Computed values

| Formula | Space group | Theory | Formation enthalpy [eV atom⁻¹] | observed |
|---|---|---|---|---|
| Sm₈Bi₃O₉ | I4̄m2, no. 119 | r2SCAN+rVV10 | -3.1 | - |
| SnO (tin(II) oxide) | Pmn2₁, no. 31 | r2SCAN+rVV10 | -1.3 | SnO (P4/nmm): formation enthalpy -285.8 kJ/mol (298 K) |
| RbNaCoO3 | C2/c | r2SCAN+U | -1.4 | - |
| TlZn₂I₅ | C2, no. 5 | SevenNet-l3i5 (machine-learned potential) | -0.7 | - |
| Sr₅IrAg | C2/c, no. 15 | DFT-r2SCAN | -0.1 | - |
| Ba₃Fe₂SnO₉ | P3̄m1, no. 164 | DFT-r2SCAN | -2.3 | - |
| Sc₂Co₂Al | Immm, no. 71 | DFT (LDA) | -0.5 | - |
| Ta3C2N | P63/mmc | DFT-r2SCAN | -0.9 | - |
| In₃N | R3̄c, no. 167 | DFT-r2SCAN | 0.3 | - |
| Li₂MgF₄ | Cmmm, no. 65 | DFT-r2SCAN | -3.4 | - |
| orthorhombic bismuth iron oxide | - | r2SCAN+U | -1.5 | - |
| Ta₄AlC₂ | Cmcm, no. 63 | DFT-r2SCAN | -0.5 | - |